Simulation summary

CuFe [Cmmm, no. 65] was studied in GGA-PBEsol (remark: another spin order may be lower), where its magnetic moment per formula unit equals 2.50 μB. CoIr2 [C2/m, no. 12] was studied in GGA-PBEsol (remark: doubtful: two programs disagree under PBEsol; other calculations of this phase find no net moment), where its magnetic moment per formula unit equals 1.64 μB.